crystal; symmetry; method; remark; formation energy [eV atom⁻¹]
BaSrCa2Se4; P2/m; r2SCAN+rVV10; -; -2.33
Cu3Mo2O9; P-1; r²SCAN; -; -1.52
CaAu2InAl; P4/nmm; r²SCAN; -; -0.65
Y5PtAg4; P4/mmm; r²SCAN; -; -0.52
AuCoS2; R-3m; r²SCAN; -; -0.47
CaCuMnTe3; P2_1/m; r2SCAN+rVV10; -; -0.78
LiFe2I2Br6; P-1; r2SCAN+U+rVV10; -; -0.65
ZnCdHg2S3Se; Pm; r²SCAN; -; -0.52
Ni2CuGa4; I4/mmm; GGA-PBEsol; -; -0.24
BaCuBiSb; P4/nmm; r2SCAN+rVV10; -; -0.61
Ta4C5; I4/m; mBEEF; doubtful: it includes the strain energy of another functional's geometry; -0.12
half-Heusler HfPdSn; F-43m; AM05; -; -0.74